PET-OMat-S (machine-learned potential) predicts that CuGeNb (space group I4/mmm, No. 139) has a conventional cell volume (12 atoms) of 181.4 Å³ and a volume per atom of 15.11 Å³.
HSE06 predicts that F$_6$NaRu (space group P312, No. 149) has a unit cell volume of 120.7 Å³ and a number of formula units Z of 1.
r2SCAN predicts that monoclinic VZnTeO₆ (space group C2/c, #15) has a unit cell volume (Z = 4) of 395.6 Å³ and a volume per atom of 10.99 Å³.
SevenNet-0 (machine-learned potential) gives SeO2 (space group P41212) a volume of the unit cell of 195.5 Å³ and a number of formula units Z of 4.
MEAM (force field) predicts that NiCu6 (space group C2/m) has a cell volume of 163.3 Å³, a number of atoms in the cell of 14 and a volume per atom of 11.66 Å³.
r2SCAN predicts that BaCaPI (space group R3m) has a volume of the unit cell (hexagonal axes, 12 atoms) of 419.9 Å³.
r2SCAN+rVV10 predicts that CrF$_2$O$_2$ (space group Fdd2, No. 43) has a volume of the conventional unit cell of 628.8 Å³ and a number of formula units Z of 8.
r2SCAN+rVV10 gives ordered Rb$_{0.5}$Na$_{0.5}$MnP (space group P4/nmm, No. 129) a unit cell volume (12 atoms) of 255.1 Å³.
r2SCAN predicts that AuI$_4$Rb$_2$ (space group Cmmm, No. 65) has a unit cell volume (28 atoms) of 1285 Å³.
PBE gives LuPdZn (space group P-62m, No. 189) a unit cell volume of 171.8 Å³ and a number of formula units Z of 3.
r2SCAN gives Co$_3$Ni$_5$ (space group P2/m, No. 10) a conventional cell volume (Z = 1) of 84.77 Å³ and a volume per atom of 10.60 Å³.
rigid-ion Morse (force field) gives Ca$_2$O$_4$Ti (space group P4$_1$22, No. 91) a volume of the unit cell (28 atoms) of 386.4 Å³.
PBEsol predicts that Ni5Al4Si (space group P4/mmm) has a volume of the unit cell of 115.5 Å³ and a number of atoms in the cell of 10.
r2SCAN predicts that Ba$_4$LaO$_5$ (space group I4, No. 79) has a cell volume of 405.7 Å³ and a number of atoms in the cell of 20.
PET-OMAD-S (machine-learned potential) predicts that Ca$_2$Sr$_5$ (space group C2/c, No. 15) has a volume of the unit cell (Z = 4) of 1359 Å³.
WC predicts that PdSnTe2 (space group R-3m) has a unit-cell volume (hexagonal axes, 12 atoms) of 305.1 Å³.